We ran r²SCAN on LiAlTe2 in P41212 and found that its ρ is 3.83 g/cc, its energy above the lowest-energy combination of other phases is 43 meV/atom and its cohesive energy of the solid is 3.24 eV atom⁻¹.

When IBr in Cmcm is calculated with rev-vdW-DF2, the magnetization M is 0.0 μ_B/atom.

We ran r2SCAN, with faces that PET-OMat relaxed and DFT didn't on UOS in P4/nmm and found that its formation energy ΔE<sub>f</sub> of a 5 nm nanocrystal, based on slabs optimized with a machine-learning force field alone is -2.710 eV atom⁻¹.

We ran GGA-PBEsol on B2 PdCu and found that its electron-phonon coupling constant λ is 0.120 and its mean free path l<sub>e</sub> of conduction electrons at 300 K is 27.55 nm.

When Li–O in Al6Ga30N36 is calculated with VASP (PBE+U), the trap energy measured from the top of the valence band is 1.057 eV, the hole capture barrier is 0.135 eV, the decimal logarithm of the coefficient of hole capture is -6.04 cm³/s and the rate coefficient for radiative electron capture is 0.156 10⁻¹³ cm³/s.

We ran PBEsol on HSE06 bands + SOC on InGaP<sub>2</sub> in P3m1 and found that its basal-plane hole mobility at 300 K is 208.6 cm²/Vs, its hole mobility parallel to c at T = 300 K is 110.5 cm²/Vs, its hole mobility parallel to the applied stress at 300 K is 110.5 cm²/Vs and its 300 K mobility of holes averaged over directions perpendicular to the stress is 208.6 cm²/Vs. Experimentally, Ga0.5In0.5P (alloy, F-43m) has a hole mobility of 40 cm²/(V s) (1e+18 carriers per cm³, 300 K, p-type, Zn-doped).

When HfB<sub>12</sub> in Fm-3m is calculated with r²SCAN, the Fermi velocity (RMS average) is 12.21 10⁵ m/s.

When MnTi2Cl6 in C2/m is calculated with r2SCAN+U+rVV10, the atomic volume is 23 Å^3/atom.

When Rb<sub>2</sub>Hg<sub>3</sub>Se<sub>4</sub> in C222 is calculated with r2SCAN+rVV10, the effective mass of electrons is 0.15 mₑ.

We ran GGA-PBEsol on TiAgIr<sub>2</sub> in P4/mmm (on the lattice of TiAgAl2) and found that its basal-plane resistivity scaling figure of merit (ρ<sub>0λ</sub>) is 9.115 10⁻¹⁶ Ω m² and its product of resistivity and electron mean free path along the c direction is 15.02 10⁻¹⁶ Ω m².

When Na<sub>2</sub>MgZnAs<sub>2</sub> in P-4m2 (+2% biaxial strain in the (001) plane) is calculated with DFT-LDA, the calculated E<sub>gap</sub> is 0.5 eV.

We ran DFT-LDA on NaTlO2 in R-3m and found that its effective mass of electrons is 0.22 mₑ.